formula; space group; theory; result
Ga2Au; Fm-3m, no. 225; DFT (PBEsol); unit cell volume (12 atoms) 225.1 Å³
KInTe2O6; Pnma, no. 62; HSE06+D3; "unit cell volume 616.4 Å³; number of atoms in the cell 40; volume per atom 15.41 Å³"
Ga3Os; P4_2/mnm, no. 136; r2SCAN meta-GGA; unit-cell volume (16 atoms) 285.3 Å³
scheelite-type gadolinium lithium fluoride; -; rev-vdW-DF2; "volume of the conventional unit cell 301.2 Å³; number of formula units Z 4"
AgBaTeF; P4/nmm, no. 129; PBE+D3(BJ); "volume of the unit cell 195.7 Å³; number of atoms in the cell 8; volume per atom 24.46 Å³"
C21H14N4; P-1, no. 2; r2SCAN+rVV10; "cell volume (Z = 2) 829.1 Å³; volume per atom 10.63 Å³"
AlPdBaSi2; I4mm, no. 107; DFT-LDA; unit cell volume (10 atoms) 198.1 Å³
CdCaSrAs2; Cmc2_1, no. 36; r2SCAN+rVV10; "unit-cell volume 526.2 Å³; number of formula units Z 4"
Al3GaN4; P-43m, no. 215; DFT (PBE); "cell volume V 87.37 Å³; number of formula units Z 1"
Os2Ca2SiGeC; Cm, no. 8; PET-OMat-S (machine-learned potential); "unit-cell volume 252.2 Å³; number of atoms in the cell 14; volume per atom 18.01 Å³"
Ti4NiN2; Cmcm; r2SCAN meta-GGA; "unit cell volume (Z = 4) 329.6 Å³; volume per atom 11.77 Å³"
chalcopyrite AGSe; I-42d, no. 122; PET-OMAD-S (machine-learned potential); "conventional cell volume 388.9 Å³; number of formula units Z 4; volume per atom 24.30 Å³"
ScSr2SbO6; C2/m, no. 12; SevenNet-l3i5 (machine-learned potential); "unit cell volume 269.0 Å³; number of atoms in the cell 20; volume per atom 13.45 Å³"
HfO2; P42/nmc; PBE+U; unit cell volume (6 atoms) 67.34 Å³
Ni4ScSb; F-43m, no. 216; r2SCAN meta-GGA; cell volume V (Z = 4) 321.6 Å³
ordered InP0.5Sb0.5; P-4m2, no. 115; r2SCAN meta-GGA; volume of the unit cell (4 atoms) 120.8 Å³
Cs2Sr2BiAs; P4mm; DFT (PBEsol); cell volume (6 atoms) 264.5 Å³
Sn3Ag; Cmmm, no. 65; r2SCAN meta-GGA; "unit cell volume 197.7 Å³; number of formula units Z 2"
SrHf8C2N8; P2/c; r2SCAN meta-GGA; "cell volume 511.1 Å³; number of formula units Z 2; volume per atom 13.45 Å³"
SnCdPb2Se4; R-3m, no. 166; r2SCAN meta-GGA; cell volume (hexagonal axes, Z = 3) 653.0 Å³
PdCu2Al3; P4/mmm; HSE06 hybrid DFT; "unit cell volume 81.67 Å³; number of formula units Z 1"
Sc3YIn4N8; P3m1, no. 156; DFT (PBEsol); unit-cell volume (Z = 1) 242.4 Å³
MnSb2F12; P-1, no. 2; rev-vdW-DF2; "volume of the unit cell (Z = 1) 207.6 Å³; volume per atom 13.84 Å³"
Ti3ZrN4; Cmmm, no. 65; DFT-LDA; "unit cell volume 155.7 Å³; number of formula units Z 2"
W2Sr3O9; R-3c, no. 167; r2SCAN meta-GGA; unit cell volume (hexagonal axes, Z = 6) 1121 Å³
Ga4Nb2Zr3; P6_3/mcm, no. 193; r2SCAN meta-GGA; conventional cell volume (Z = 2) 325.6 Å³
MnNaK2O4; Fddd, no. 70; r2SCAN+U; volume of the unit cell (Z = 16) 1990 Å³
GaCsS2-mC16; -; PET-OMat-S (machine-learned potential); unit cell volume (Z = 4) 530.1 Å³
SrCu2P4; Fddd; r2SCAN meta-GGA; "unit-cell volume 1013 Å³; number of formula units Z 8"
Sc2MgO4; Cmce, no. 64; HSE06 hybrid DFT; "unit-cell volume 322.3 Å³; number of atoms in the cell 28"
Cd3MgO4; Cmmm, no. 65; DFT (PBEsol); "volume of the conventional unit cell 193.9 Å³; number of formula units Z 2"
In4Ni8Ca3; P6_3mc, no. 186; r2SCAN meta-GGA; "unit cell volume 514.2 Å³; number of formula units Z 2"